First-principles data

With r²SCAN, we obtain for Ti4ON (I41md, tetragonal) a net magnetic moment of 0.00 μB per formula unit.

Calculations on Pb2GeSiO6 (P-1, triclinic) with r²SCAN yield a net magnetic moment of 0.00 μB per formula unit.